Simulation summary

Ca<sub>3</sub>Cu<sub>2</sub>O<sub>5</sub> in Immm by HSE06 → calculated band gap 0.00 eV
BaSrF2 in R-3m by HSE06 → calculated band gap 0.00 eV
Ta<sub>2</sub>RuGe<sub>2</sub> in P4/mbm by r2SCAN → calculated band gap 0.00 eV
Na<sub>3</sub>PaNb<sub>2</sub>N<sub>6</sub> in C2/m by r2SCAN → calculated band gap 1.51 eV
Ce<sub>2</sub>AcNpO<sub>8</sub> in Pmmm by HSE06 → calculated band gap 2.83 eV
Ca<sub>3</sub>Ge<sub>0.476</sub>Pb<sub>0.524</sub>O in Pm-3m, random solid solution by HSE06 → calculated band gap 0.44 eV
HfPbSe<sub>3</sub>Te in P3m1 by SCAN+rVV10 → calculated band gap 0.00 eV
ZnGaSbS in Cm by M08-SO → calculated band gap 2.03 eV
B1 AgF by B3LYP → calculated band gap 1.85 eV; vs measured: band gap = 2.8 eV
Co<sub>0.75</sub>Ni<sub>0.25</sub>Ta<sub>2</sub>O<sub>6</sub> in P4<sub>2</sub>/mnm, random solid solution by HSE06 → calculated band gap 3.93 eV
LaLuCu<sub>2</sub>O<sub>2</sub>S<sub>2</sub> in P4mm by PBEsol → calculated band gap 1.35 eV
Ti<sub>6</sub>PtAl in Pm-3 by AM05 → calculated band gap 0.00 eV